DFT results

K2Be(C2O4)2 in Pnma by r2SCAN → number of electrons in occupied 3p states per K atom 6.0, occupied K 3p band centre relative to the VBM -11.30 eV, number of electrons in occupied 2p states per C atom 1.9, occupied C 2p band centre relative to the VBM -6.33 eV, number of electrons in occupied 2p states per O atom 4.7, occupied O 2p band centre relative to the VBM -3.35 eV
ordered Ba0.5Sr0.5Nb2O6 in #123, conduction electrons by r2SCAN with spin–orbit coupling → maximum S²σ/τ at 300 K for abs(S) ≥ 100 μV/K 23 ×10¹⁰ W/(m K² s)
Ga3Se4 in #3 by r2SCAN+rVV10 → computed energy band gap 1.13 eV
BaSrAg2S2F2 in P4mm by r2SCAN (remark: signs depend on the cell's orientation) → piezo coefficient d15 -8.1 pC/N, piezo coefficient d31 -2.0 pC/N, piezo coefficient d33 2.3 pC/N